Calculated properties

Compound  Space group  Theory  N(E_F) [per eV per atom]
TaNi2B2  I4/mmm, tetragonal  r2SCAN  0.41
CoPt5  C2/m, monoclinic  r2SCAN  0.83
YMgAgZn  F-43m, cubic  r2SCAN  0.45
CaMn2Si2  I4/mmm, tetragonal  r2SCAN  0.33
Ag2AlCr2S6  C2/m, monoclinic  r2SCAN  0.076
Ca4Mg3Zn  P4/mmm, tetragonal  r2SCAN  0.73
Gd2Ag  I4/mmm, tetragonal  r2SCAN  0.69
Sn3Bi  Fm-3m, cubic  r2SCAN+rVV10  0.53
Cu3GeTe4  Pmn21, orthorhombic  r2SCAN+rVV10  0.34
Ca2FeAlPO3  P4/nmm  r2SCAN  0.014
Ca2MgGa7  P-4m2  r2SCAN  0.21
BaCuRuO5  C2/c, monoclinic  r2SCAN+U  0.32